compound & symmetry & functional & remark & result \\
\hline
cubic tungsten ruthenium silicide WRu$_{27}$Si$_{26}$ & Pm-3m & r²SCAN & - & total spin moment per formula unit 0.00 μB \\
rhombohedral LaTeI & R-3m & r2SCAN+D4 & - & total magnetization per formula unit 0.00 μ_B \\
rhombohedral La$_3$Sc$_2$Si$_3$O$_9$N$_3$ & R-3c & HSE06 & - & total magnetization per formula unit 0.00 μ_B \\
monoclinic LiV$_2$OF$_7$ & Cm & r²SCAN & another spin order may be lower & magnetic moment 2.00 μB per formula unit \\